Computed values

r2SCAN+rVV10 with HSE06 band edges run on BaSb₂Se₄ in P2₁/c, interstitial Se (Seᵢ), in the growth regime where the defect forms most readily (remark: further charges may be stable) finished: defect formation energy at the valence band maximum (q = 0) = 0.99 eV, defect formation energy at the valence band maximum (q = -1) = 2.29 eV, defect formation energy at the valence band maximum (q = -2) = 3.15 eV
r2SCAN run on MgAlF5 in Immm finished: elastic modulus c11 = 258 GPa, elastic modulus c12 = 57.1 GPa, elastic modulus c13 = 32.9 GPa, elastic modulus c22 = 180 GPa, elastic modulus c23 = 23.2 GPa, elastic modulus c33 = 347 GPa
r2SCAN shifted to the HSE06 gap run on Li₈ReO₆ in R-3 finished: refractive index for 589 nm light polarised normal to the c axis = 1.86, c-axis refractive index at 589 nm = 1.89
HSE06 run on InTe-II, Cu incorporated on the In sublattice (CuIn), sublattice concentration 1/16 (remark: doubtful) finished: energy of substitution = 0.43 eV
r2SCAN+rVV10 run on YPSe3S in P-1 finished: m_dh* = 3.2 m_e, effective density of states in the valence band at 300 K = 1.5e+20 cm⁻³, energy spacing of the two uppermost valence bands = 0.01 eV
r2SCAN with HSE06 band edges run on Sr₂Zn₂As₃ in C2/m, As monovacancy (VAs), Wyckoff 4i, at 0.43 0 0.38 in direct coordinates finished: ZPL (h⁺ capture at q = 0) = 0.48 eV, lattice relaxation energy for hole capture by the 0 charge state = 0.46 eV
the study of doping limits (r2SCAN+rVV10, against HSE06's band edges) run on AgCuZnSnTe₄ in I-4 finished: p-type Fermi-level pinning energy above the valence-band maximum = -0.07 eV, n-type Fermi-level pinning position below the conduction band edge = 0.27 eV
N12 run on CaAc2O4 in I4/mmm (remark: doubtful) finished: hole effective mass (harmonic mean over directions) = 0.973 m_e
r2SCAN with HSE06 band edges run on Li₄P₂S₆ in P-3m1, N incorporated on the S sublattice (NS), Wyckoff 6i, x = 0.44, y = 0.56, z = 0.75, growth conditions giving the defect its lowest formation energy finished: defect formation energy with E_F halfway between the VBM and CBM = 1.48 eV
r2SCAN run on Tl₂MgPu₃O₁₂ in C2/m finished: magnetic moment = 0.00 μ_B/atom
r2SCAN run on GeAs₄O₁₂ in Pbcn finished: atomic volume = 15.7 Å^3/atom
r2SCAN run on Ce₄O₄Se₃ in Amm2 finished: μ_0M_s = 0.21 T, spin polarization P at the Fermi energy = 82 %